Calculations on O$_{11}$Si$_4$V$_2$ (P$\bar{1}$) with r2SCAN+U yield an elastic constant C$_{45}$ of 0.5 GPa, an elastic constant C$_{46}$ of -1.4 GPa and an elastic constant C$_{56}$ of -7.7 GPa. With HISS, we obtain for the (100) ordered AlP$_{0.6}$Sb$_{0.4}$ surface (Imm2) (6.1 Å slab) a computed energy gap of 0.9 eV. Calculations on MoPt$_2$ (Immm) (under biaxial strain of -2% in the (010) plane) with MEAM (force field) yield an E(ε) − E(0) of 13.08 meV per atom and a mean in-plane stress (negative in compression) of -7.245 GPa. With r2SCAN, we obtain for MoNi$_4$Pd$_3$ (I4/mmm) an electric field gradient (EFG) V$_{zz}$ at molybdenum nuclei of 0.97 ×10²¹ V/m², a molybdenum electric field gradient (EFG) asymmetry parameter of 0.00, a size of the Mo NMR quadrupolar coupling C$_Q$ of 0.514 MHz, a highest-frequency Mo NQR line of 0.154 MHz, an electric field gradient (EFG) V$_{zz}$ at nickel nuclei of -2.60 ×10²¹ V/m² and a nickel electric field gradient (EFG) asymmetry parameter of 0.92.